1. glassy Ga–Te–S (8 at.% Ga, 80 at.% Te and 12 at.% S): r2SCAN with HSE06's shift (remark: a learned potential made the glass) n at 1550 nm 4.631
2. amorphous Ge31As19Te28Se22: r2SCAN with HSE06's shift (remark: a learned potential made the glass) n at 1550 nm 3.867
3. glassy Ge–Si–Te–Se (13 at.% Ge, 23 at.% Si, 35 at.% Te and 29 at.% Se): r2SCAN with HSE06's shift (remark: a learned potential made the glass) n at 1550 nm 2.756
4. glassy Ge–Si–Se–S (23 at.% Ge, 28 at.% Si, 24 at.% Se and 25 at.% S): r2SCAN with HSE06's shift (remark: a learned potential made the glass) n at 1550 nm 2.681
5. glassy Ge–Sb–Te (11 at.% Ge, 10 at.% Sb and 79 at.% Te): r2SCAN with HSE06's shift (remark: a learned potential made the glass) n at 1550 nm 4.692
6. glassy Ge–Te–Se (26 at.% Ge, 67 at.% Te and 7 at.% Se): r2SCAN with HSE06's shift (remark: a learned potential made the glass) n at 1550 nm 4.231
7. glassy In–Ge–Sb–Te (12 at.% In, 11 at.% Ge, 18 at.% Sb and 59 at.% Te): r2SCAN with HSE06's shift (remark: a learned potential made the glass) n at 1550 nm 4.688
8. glassy Ge–Sb–Te–Se (48 at.% Ge, 14 at.% Sb, 11 at.% Te and 27 at.% Se): r2SCAN with HSE06's shift (remark: a learned potential made the glass) n at 1550 nm 4.424
9. glassy Ge–Sb–Te–Se (10 at.% Ge, 25 at.% Sb, 10 at.% Te and 55 at.% Se): r2SCAN with HSE06's shift (remark: a learned potential made the glass) n at 1550 nm 3.069
10. glassy Ga–Ge–Te–Se (28 at.% Ga, 22 at.% Ge, 15 at.% Te and 35 at.% Se): r2SCAN with HSE06's shift (remark: a learned potential made the glass) n at 1550 nm 3.379
11. amorphous Ge31Si26Se22Te21: r2SCAN with HSE06's shift (remark: a learned potential made the glass) n at 1550 nm 3.586
12. glassy As–Te–Se–S (47 at.% As, 17 at.% Te, 31 at.% Se and 5 at.% S): r2SCAN with HSE06's shift (remark: a learned potential made the glass) n at 1550 nm 3.207